MACE-MPA-0+D3(BJ) (machine-learned potential) gives BaSr2TeSe2 (Cc) a θ_D^el of 228.4 K.
DFT-PBEsol gives MgCdZn3Se5 (R3m) a θ_D^el of 236.2 K.
DFT (r2SCAN) predicts that LiAg4 (Immm) has a θ_D^el of 211.2 K.
DFT (r2SCAN) gives Au2HgGeTeSSe2 (P1) (remark: doubtful: it relaxed to a cell whose proportions differ from the given one's by over 8%) a θ_D^el of 121.7 K.
DFT-PBEsol gives Hf6C2O (P-31m) a θ_D^el of 345.4 K.
DFT-PBEsol gives Rb3KTe2 (P-4m2) a θ_D^el of 124.7 K.
DFT-PBEsol predicts that HfZrSi (Ima2) has a θ_D^el of 413.3 K.
hybrid DFT (HSE06) predicts that TiB3N4 (Pm) has a θ_D^el of 1140 K.